DFT results

HSE06+SOC run on La3NbO7 (space group Pnma), conduction electrons finished: maximum PF/τ at 300 K = 13 ×10¹⁰ W/(m K² s), maximum PF/τ at 600 K = 24 ×10¹⁰ W/(m K² s), maximum PF/τ at 900 K = 35 ×10¹⁰ W/(m K² s)
HSE06+SOC run on Zn(AsF6)F (space group Imma), electrons finished: maximum PF/τ at 300 K = 3.5 ×10¹⁰ W/(m K² s), maximum PF/τ at 600 K = 9.5 ×10¹⁰ W/(m K² s), maximum PF/τ at 900 K = 17 ×10¹⁰ W/(m K² s)
r2SCAN+SOC run on ZnSnAsP (space group I212121), conduction electrons (remark: The undoped crystal's own electrons and holes change the coefficient by 10 μV/K or more up to 10¹⁸ per cm³ at 900 K, and the second set's often at heavier doping and lower temperature too. Those values hang on the gap, and on giving electrons and holes the same relaxation time. r2SCAN usually makes a gap too narrow. HSE06 gives these bands a gap of 1.13 eV) finished: maximum PF/τ at 300 K = 11 ×10¹⁰ W/(m K² s), maximum PF/τ at 600 K = 38 ×10¹⁰ W/(m K² s), maximum PF/τ at 900 K = 73 ×10¹⁰ W/(m K² s)
r2SCAN+SOC run on CuInS2 (space group Pna21), holes (remark: The undoped crystal's own electrons and holes change the coefficient by 10 μV/K or more up to 10¹⁹ per cm³ at 600 K and up to 10²⁰ at 900 K, and the second set's often at heavier doping and lower temperature too. Those values, of which some even have their sign reversed, hang on the gap, and on giving electrons and holes the same relaxation time. r2SCAN usually makes a gap too narrow. HSE06 gives these bands a gap of 1.21 eV) finished: maximum PF/τ at 300 K = 10 ×10¹⁰ W/(m K² s), maximum PF/τ at 600 K = 27 ×10¹⁰ W/(m K² s), maximum PF/τ at 900 K = 38 ×10¹⁰ W/(m K² s)